formula, space group, case, theory, remark, result, experiment
double perovskite IrMgSm2O6, -, -, r2SCAN meta-GGA, -, shear modulus 70.8 GPa; Young's modulus 188 GPa; Poisson ratio 0.33; density 8.59 g/cm³; hydrostatic bulk modulus 179 GPa; universal anisotropy index 0.63, -
Mo2VNb2, "R-3m, #166", -, r2SCAN meta-GGA, -, states at the Fermi level per eV per atom of its element (Nb 4d) 0.58; states at the Fermi level per eV per atom of its element (V 3d) 1.00; states at the Fermi level per eV per atom of its element (Mo 4d) 0.35, -
Cd2Ge2As3P, C2, Cd vacancy, HSE06 hybrid DFT, further charges may be stable, transition level above valence band (+2/0) 0.07 eV; transition level below conduction band (+2/0) 0.74 eV; transition level above valence band (0/-2) 0.11 eV; transition level below conduction band (0/-2) 0.70 eV, -
PdCoY2C, "P4/mmm, #123", "cadmium replacing palladium (CdPd), 1 in 6", r2SCAN meta-GGA, -, lattice constant a 4.981 Å; lattice constant c 3.583 Å; mean distance from the doped site to its 8 nearest neighbours 3.139 Å; change in volume per atom 0.993 %, -
In2Cu2Au2NiCo, "P-4m2, #115", 1 + 1 superlattice, r2SCAN meta-GGA, not the ground state, theoretical band gap 0.0 eV, -
Mg6La2Ca, "P6/mmm, #191", -, r2SCAN meta-GGA, -, wavelength (dip in reflectance) 740 nm; reflectance (dip in reflectance) 64 %, -
MoV2TaS6, "R3, #146", at 5 GPa, HSE06 hybrid DFT, -, density of states within about 0.2 eV of the Fermi level 0.462 states/eV per atom, -
MgNa3Cs3I8, "R-3m, #166", -, r2SCAN+rVV10, -, nearest neighbours (Mg–I) 2.99 Å; nearest neighbours (Na–I) 3.20 Å; nearest neighbours (Cs–I) 3.76 Å, -
CuSrS2, "Cmcm, #63", -, r2SCAN meta-GGA, -, shear modulus 23.9 GPa; Young's modulus 62.2 GPa; Poisson ratio 0.30; density 3.88 g/cm³; hydrostatic bulk modulus 47.8 GPa; universal anisotropy index 2.9, -
InGeSe, R-3m, (0001) surface, the study of adsorption in HSE06+D4 (starting from r2SCAN's structures), -, adsorption energy of O by HSE06+D4 2.77 eV; adsorption energy of S by HSE06+D4 1.66 eV; adsorption energy of O less that of S by HSE06+D4 1.101 eV, -
In3ZnMg12, "P4/mmm, #123", -, r2SCAN meta-GGA, -, states at the Fermi level per eV per atom of its element (Zn 3d) 0.005; states at the Fermi level per eV per atom of its element (In 5s) 0.055; states at the Fermi level per eV per atom of its element (In 5p) 0.60, -
NiBaN3, "C2/m, #12", -, r2SCAN + spin-orbit coupling, "The undoped crystal's own electrons and holes change the coefficient by 10 μV/K or more up to 10¹⁹ per cm³ at 600 K and up to 10²⁰ at 900 K, and the second set's often at heavier doping and lower temperature too. Those values, of which some even have their sign reversed, hang on the gap, and on giving electrons and holes the same relaxation time. r2SCAN usually makes a gap too narrow. HSE06 gives these bands a gap of 1.66 eV; The holes are so heavy that they may hop rather than move in bands, which the calculation assumes", "undoped Seebeck coefficient (best conducting, 300 K) 638 μV/K; undoped Seebeck coefficient (best conducting, 600 K) -437 μV/K; undoped Seebeck coefficient (best conducting, 900 K) -287 μV/K; undoped Seebeck coefficient (second, 300 K) -895 μV/K; undoped Seebeck coefficient (second, 600 K) 353 μV/K; undoped Seebeck coefficient (second, 900 K) 257 μV/K", -
CuAu-type IrNb, -, "nickel replacing iridium (NiIr), 1 in 16", HSE06 hybrid DFT, -, substitution energy 0.9 eV, -
ErYCl3, C2/m, -, HSE06 hybrid DFT, 4f levels left out, theoretical least direct gap 1.38 eV, -
Cs2SeF2Br4, I4/mmm, -, PET-MAD-S 1.6 (machine-learned potential), -, volume 33 Å³/atom, -
AlHf2Ge, "Amm2, #38", -, DFT (PBEsol), -, density 10.47 g/cm³; energy above competing phases 44 meV/atom; states at Fermi level 0.50 per eV per atom, -
BaCuSb2, Cmcm, -, r2SCAN+rVV10, -, shear modulus 24.9 GPa; Young's modulus 65.0 GPa; Poisson ratio 0.30; density 6.72 g/cm³; hydrostatic bulk modulus 55.0 GPa; universal anisotropy index 0.67, -
K4H2ClBr, "P2/m, #10", at 6 GPa, DFT (PBEsol), -, volume 22 Å³/atom, -
Ga4InPt, "P21/m, #11", -, r2SCAN meta-GGA, -, unscreened plasma energy of free electrons 5.90 eV; least unscreened plasma energy over polarisations 4.66 eV; lowest plasmon 14.14 eV; plasmonic quality −ε1/ε2 at 633 nm 0.64; sunlight absorbed by an opaque piece 25 %; daylight through a 10 nm film 13 %, -
I2O5, "P21/c, #14", -, r2SCAN meta-GGA, -, electron mass (normal to the bc plane) 0.53 m_e; electron mass (along c) 1.3 m_e; electron mass (along b) 1.7 m_e, -
KRbGeBr4, "I4mm, #107", -, r2SCAN+rVV10, -, nearest neighbours (Ge–Br) 2.70 Å; nearest neighbours (K–Br) 3.24 Å; nearest neighbours (Rb–Br) 3.32 Å, -
AgYTeSe, "Cmm2, #35", -, r2SCAN+rVV10, -, hole mass (along b) 0.36 m_e; hole mass (along c) 0.50 m_e; hole mass (along a) 0.74 m_e, -
WTiO4, "Cmmm, #65", -, r2SCAN+U, -, theoretical band gap 0.7 eV, -
LaF3, "P63/mmc, #194", -, BEEF-vdW, -, theoretical band gap 5.4 eV, LaF3 (P-3c1): band gap = 9.7 eV